Simulation summary

formula; symmetry; method; result
RbSnCl2F; P2_1/m; r2SCAN+rVV10; "average QTAIM charge of Rb 0.88 e; average QTAIM charge of Sn 1.37 e; average QTAIM charge of Cl -0.73 e; average QTAIM charge of F -0.80 e"
Ag4MgF6; P4/mnc; r²SCAN; "average QTAIM charge of Ag 0.76 e; average QTAIM charge of Mg 1.77 e; average QTAIM charge of F -0.80 e"
RbScP2S7; C2; r2SCAN+rVV10; "average QTAIM charge of Rb 0.87 e; average QTAIM charge of Sc 1.87 e; average QTAIM charge of P 1.64 e; average QTAIM charge of S -0.86 e"
LaTiIr2Zn; I-4m2; r²SCAN; "average QTAIM charge of La 1.56 e; average QTAIM charge of Ti 1.40 e; average QTAIM charge of Ir -1.57 e; average QTAIM charge of Zn 0.17 e"
La3Mn2Sn7; Cmmm; r²SCAN; "average QTAIM charge of La 1.43 e; average QTAIM charge of Mn 0.18 e; average QTAIM charge of Sn -0.67 e"
SrPdIO6; C2; r²SCAN; "average QTAIM charge of Sr 1.72 e; average QTAIM charge of Pd 1.31 e; average QTAIM charge of I 3.58 e; average QTAIM charge of O -1.10 e"
Ti5MnIr4; P4/mmm; r²SCAN; "average QTAIM charge of Ti 1.47 e; average QTAIM charge of Mn -1.09 e; average QTAIM charge of Ir -1.57 e"
GaI2; R3c; r2SCAN+rVV10; "average QTAIM charge of Ga 0.81 e; average QTAIM charge of I -0.41 e"
NiPd3; Cmcm; r²SCAN; "average QTAIM charge of Ni 0.35 e; average QTAIM charge of Pd -0.12 e"
Ti3Nb2Mo; P2_1/m; r²SCAN; "average QTAIM charge of Ti 0.89 e; average QTAIM charge of Nb -0.47 e; average QTAIM charge of Mo -1.71 e"
Pd5AuBi4; I4; r²SCAN; "average QTAIM charge of Pd -0.32 e; average QTAIM charge of Au -0.41 e; average QTAIM charge of Bi 0.50 e"
TlCd(NO2)3; R3; r²SCAN; "average QTAIM charge of Tl 0.90 e; average QTAIM charge of Cd 1.32 e; average QTAIM charge of N 0.48 e; average QTAIM charge of O -0.61 e"